Simulation summary

| crystal | symmetry | method | remark | result |
|---|---|---|---|---|
| TlNiS | No. 14 | r2SCAN+rVV10 | - | unit-cell volume 246.6 Å³; number of formula units Z 4; volume per atom 20.55 Å³ |
| K6BiSbO8 | P2 | DFT (PBE) | - | unit-cell volume (Z = 1) 280.7 Å³ |
| V2AlGa2 | No. 1 | DFT (PBEsol) | - | unit-cell volume (Z = 1) 71.34 Å³; volume per atom 14.27 Å³ |
| Ge | Im-3m | WC | - | unit-cell volume (2 atoms) 36.90 Å³ |
| PbGe4S5 | No. 139 | DFT-LDA | - | unit-cell volume (20 atoms) 399.8 Å³ |
| FrAlO2 | No. 227 | HSE06 hybrid DFT | - | unit-cell volume 549.6 Å³; number of atoms in the cell 32 |
| Y5CuTe4 | No. 87 | DFT (PBEsol) | - | unit-cell volume (Z = 2) 541.6 Å³; volume per atom 27.08 Å³ |
| ZrRh5 | P2/m | r2SCAN meta-GGA | - | unit-cell volume (6 atoms) 88.52 Å³ |
| K2MnSi2O6 | No. 20 | PBE+U | - | unit-cell volume (44 atoms) 687.7 Å³ |
| CdRuPBi | R3m | SevenNet-0 (machine-learned potential) | doubtful: it relaxed to a cell whose proportions differ from the given one's by over 8% | unit-cell volume (hexagonal axes, Z = 3) 273.6 Å³; volume per atom 22.80 Å³ |
| Ni2AuGe | No. 225 | DFT (PBEsol) | - | unit-cell volume 209.0 Å³; number of atoms in the cell 16 |
| C6H18Si2Po | No. 15 | HSE06+D3 | - | unit-cell volume (Z = 4) 1201 Å³ |
| Ca3La6BC2Ga3 | No. 12 | MACE-MPA-0 (machine-learned potential) | - | unit-cell volume 799.3 Å³; number of atoms in the cell 30; volume per atom 26.64 Å³ |
| Ba2MnO3 | No. 62 | r2SCAN+U | - | unit-cell volume (Z = 4) 422.6 Å³ |
| zinc-blende GaSb | F-43m | DFT (PBE) | - | unit-cell volume (Z = 4) 240.3 Å³ |
| CoCuAl5 | No. 160 | EAM (force field) | doubtful: it relaxed to a cell whose proportions differ from the given one's by over 8% | unit-cell volume (hexagonal axes, 21 atoms) 318.2 Å³; volume per atom 15.15 Å³ |